Simulation summary

HSE06 gives In2TiZn (#123) a formation energy per atom of -0.15 eV atom⁻¹.

r2SCAN gives Sc2Zr2Rh3 (R-3m) (remark: metallic, and in good metals electrons carry most of the heat) a bulk/shear modulus ratio of 2.51, a v_l of 5.22 km/s, a v_t of 2.66 km/s, a Debye-averaged speed of sound of 2.98 km/s, a Debye temperature θ_D of 332 K and a lower limit of lattice thermal conductivity of 0.82 W m⁻¹ K⁻¹.

r2SCAN+rVV10 predicts that I41/a CaWO4(001) covered by I4/mmm TiAl3(112) (remark: this method failed a lab check: work of separation) has a work of separation of 1.51 J m-2.

r2SCAN+U predicts that a (100)-oriented surface of perovskite O3SmTi (terminated by 2 O, with Sm beneath, from the bulk band edges) (remark: 4f levels left out) has a surface ionization energy of 3.44 eV.

r2SCAN + spin-orbit coupling gives HgZnS2 (I-42d) (remark: The undoped crystal's own electrons and holes change the coefficient by 10 μV/K or more up to 10¹⁸ per cm³ at 900 K, and the second set's often at heavier doping and lower temperature too. Those values hang on the gap, and on giving electrons and holes the same relaxation time. r2SCAN usually makes a gap too narrow. HSE06 gives these bands a gap of 1.62 eV) a thermopower of the undoped material at 600 K assuming DOS-proportional scattering of -799 uV/K and a thermopower of the undoped material at 900 K assuming DOS-proportional scattering of -521 uV/K.

MACE-MPA-0 (machine-learned potential) gives C4Si3W (#38) (ε_biax = -3% in the (001) plane) a lowest Γ-point phonon frequency excluding acoustic modes (imaginary reported as negative) of 136.1 1/cm.

r2SCAN predicts that AuF6Rb (#166) has a m_e* of 4.90 m_e.

r2SCAN predicts that GeNb8Sn2 (#12) has a ħω_p (intraband, unscreened) of 2.69 eV, a lowest principal unscreened plasma frequency of 2.06 eV, a lowest bulk plasmon energy of 19.50 eV, an opaque-surface solar absorptance α_sol of 42 %, a daylight transmittance of a 10 nm film of 17 % and a hyperbolic bandwidth of 0.00 eV.

HSE06 gives Si-site Ir (IrSi) in Si–N–O glass (36.4 at.% Si, 18.2 at.% N and 45.5 at.% O) (average over sites) (remark: this method failed its lab check in oxides; a learned potential made the glass; HSE06 spreads holes too much in silica) an effective electron–electron correlation energy U (charge state 0) of 1.72 eV and an effective electron–electron correlation energy U (charge state -1) of 1.92 eV.

r2SCAN+rVV10 predicts that Pm-3m LaAlO3(110) covered by Fd-3m TiW(110) [bcc (110)] has a shortest nearest-neighbor distance across the interface of 2.10 angstrom and an interface dipole barrier of 1.67 eV.

r2SCAN gives Ge5La8Te (#82) a product of resistivity and electron mean free path along the least favourable axis of 50.4 ×10⁻¹⁶ Ω m² and a degree of spin polarization of the current of 48 %.

PBEsol gives the (105) surface of Rb2Zn2P2Cl (I4/mmm) a surface formation energy of 0.37 J m-2.

r2SCAN gives MnHfTi3N4 (P4/nmm) a magnetization M of 0.00 μB/atom.

r2SCAN predicts that KLa2O6Ta (#12) (T/K = 600) has a lattice contribution to the thermal conductivity parallel to a of 2.2 W m⁻¹ K⁻¹, a lattice thermal conductivity along [010] of 2.5 W m⁻¹ K⁻¹ and a lattice thermal conductivity along the c axis of 1.8 W m⁻¹ K⁻¹.

r2SCAN+U predicts that dysprosium chromite (#62) has a spacing between the uppermost valence band and the next one of like spin of 0.00 eV.

r2SCAN predicts that Ag5Zn2Sn (I4/mmm) has a main component V_zz of the EFG tensor at Zn of 2.09 ×10²¹ V/m², a quadrupole asymmetry parameter for zinc of 0.32, a Zn quadrupolar coupling constant C_Q (absolute value) of 6.16 MHz, a highest zero-field quadrupole resonance frequency of the Zn nuclei of 1.81 MHz, a main component V_zz of the EFG tensor at Sn of -2.17 ×10²¹ V/m² and a quadrupole asymmetry parameter for tin of 0.00.

r2SCAN+rVV10 gives Fm-3m Au(110) on Pnma LaLuO3(100) (remark: this method failed a lab check: work of separation) a work of separation of 1.24 J m-2.

SOGGA gives HgMg4SSe4 (#160) a m_e* of 0.12 m_e.

r2SCAN gives Ba2InTe5Y (#36) a powder SHG coefficient of 42.9 pm/V, a max. d_SHG (all polarizations parallel) of 76.7 pm/V and a Miller δ of 0.152 pm/V.

r2SCAN gives Sc6RuTe2 (P-62m) a DOS at E_F with SOC of 0.96 per eV per atom.

r2SCAN+U predicts that Ba3Cr2O7 (#2) has a number of electrons in occupied 5p states per Ba atom of 5.8, a Ba 5p-band center vs. VBM (occupied states) of -10.89 eV, a number of electrons in occupied 3d states per Cr atom of 4.0, a Cr 3d-band center vs. VBM (occupied states) of -3.11 eV, a number of electrons in occupied 2p states per O atom of 5.1 and an O 2p-band center vs. VBM (occupied states) of -2.56 eV.

r2SCAN+rVV10 gives Zn0.49Zr0.28Ga0.16Sn0.07O1.43 glass (remark: a learned potential made the glass; this method failed its lab check; its conductivities tend to be low) a thermal conductivity (Allen-Feldman, 300 K) of 0.900 W m⁻¹ K⁻¹ and a thermal diffusivity a (T = 300 K) of 0.340 mm²/s.

r2SCAN gives BaCa3Sb4Sn2 (#5) (at a pressure of 1 GPa) a mean density of states in a window of roughly ±0.2 eV centred on E_F of 0.330 states/eV per atom.

r2SCAN+U predicts that InTiF5 (Immm) has a m_e* along a of 1.8 m_e and an electron effective mass along [010] of 37 m_e.

HSE06 gives a neutral Ni vacancy (VNi) in NiPt6W (#123) (32-atom host supercell) a mean density of states in a window of roughly ±0.4 eV centred on E_F of 0.484 states/eV per atom, a DOS spin polarization near E_F of -13.48 % and a maximum atom-resolved spin moment of 1.059 Bohr magnetons.

r2SCAN+rVV10 predicts that Cl6I5Sb (#2) has a Bader volume averaged over Sb sites of 12.4 Å³, a Bader volume averaged over I sites of 42.3 Å³ and a Bader volume averaged over Cl sites of 31.7 Å³.

GLLB-SC gives CCsFO3Sr (#187) (ε_biax = -2% in the (11-20) plane) (remark: doubtful) a hole effective mass (harmonic mean over directions) of 2.991 m_e.

r2SCAN gives Ba2AgIn3Ga4 (P-4m2) a mean atoms-in-molecules (AIM) charge on Ba of 1.24 e, a mean atoms-in-molecules (AIM) charge on Ag of -0.46 e, a mean atoms-in-molecules (AIM) charge on In of -0.21 e and a mean atoms-in-molecules (AIM) charge on Ga of -0.35 e.

r2SCAN predicts that InTa3W2 (#129) has a mean atomic volume of 18.2 A^3/atom.

r2SCAN predicts that a neutral Ta vacancy (Vac_Ta) in Si6TaV2 (#21) (36-atom supercell, elemental reference states) has a formation energy of 3.43 eV.

r2SCAN gives As diffusing interstitially in ordered crystalline IGZO (+3 charge state) (remark: this method missed its lab check) a diffusion barrier along [0 1 0] of 1.50 eV.

r2SCAN predicts that ScTiAu4 (P4/mmm) has a formation energy per atom of -0.68 eV atom⁻¹.